Calculated properties

Formula  Space group  Functional  Result  lab value
intermetallic La<sub>2</sub>Zn<sub>4</sub>Ga<sub>3</sub>Sn  P-4m2  r2SCAN  distance to the convex hull 21 meV per atom; cohesive energy (E<sub>coh</sub>) 3.10 eV atom⁻¹; density of states at the Fermi level 0.31 per eV per atom; γ<sub>band</sub> 7.2 mJ/(mol K²); crystal density 7.06 g/cc; energy of formation including the spin-orbit interaction -0.546 eV atom⁻¹  -
NbO<sub>2</sub> (niobium oxide)  C2/m  r2SCAN  distance to the convex hull 47 meV per atom; cohesive energy (E<sub>coh</sub>) 6.78 eV atom⁻¹; density of states at the Fermi level 0.14 per eV per atom; γ<sub>band</sub> 1.02 mJ/(mol K²); crystal density 5.11 g/cc  NbO2 (I41/a): density 5.9 g/cm³ (single crystal, 293 K); NbO2 (tetragonal, I41/a): cohesive energy 6.9272 eV per atom (0 K)
P-Cu<sub>2</sub>WS<sub>4</sub>  -  r2SCAN+rVV10  phonon contribution to the entropy (T = 50 K) 26.6 J/(mol K); phonon contribution to the entropy (T = 100 K) 71.4 J/(mol K); phonon contribution to the entropy (T = 200 K) 150.5 J/(mol K); phonon contribution to the entropy (T = 298 K) 209.3 J/(mol K); phonon contribution to the entropy (T = 600 K) 323.4 J/(mol K); phonon contribution to the entropy (T = 1000 K) 410.9 J/(mol K)  -
rock-salt NbC  Fm-3m  PBEsol+DMFT  electronic specific heat coefficient C<sub>el</sub>/T 1.826 mJ/(mol K²)  Sommerfeld coefficient 2.6 mJ/(mol K²) (low-temperature specific heat)
La<sub>2</sub>Ti<sub>3</sub>VO<sub>10</sub> (lanthanum titanium vanadium oxide)  I-4m2  r2SCAN  distance to the convex hull 59 meV per atom; cohesive energy (E<sub>coh</sub>) 6.81 eV atom⁻¹; density of states at the Fermi level 0.16 per eV per atom; γ<sub>band</sub> 6.1 mJ/(mol K²); crystal density 5.66 g/cc  -
intermetallic CoRh<sub>2</sub>Ir<sub>9</sub>  P4/mmm  r2SCAN  distance to the convex hull 25 meV per atom; cohesive energy (E<sub>coh</sub>) 6.63 eV atom⁻¹; density of states at the Fermi level 0.95 per eV per atom; γ<sub>band</sub> 26.8 mJ/(mol K²); crystal density 19.86 g/cc; energy of formation including the spin-orbit interaction -0.003 eV atom⁻¹  -
Hf<sub>2</sub>SnO<sub>6</sub> (hafnium tin oxide)  P2<sub>1</sub>/c  PET-MAD, harmonic, at constant volume, on a structure that the potential relaxed and DFT didn't  constant-volume heat capacity C<sub>V</sub> at 298 K (MLIP, harmonic approximation) 168.3 J/(mol K)  -
Zr5Sb3As  P63/mcm  r2SCAN+rVV10, harmonic, at constant volume  harmonic heat capacity C<sub>V</sub> at 298 K (r2SCAN) 213.3 J/(mol K)  -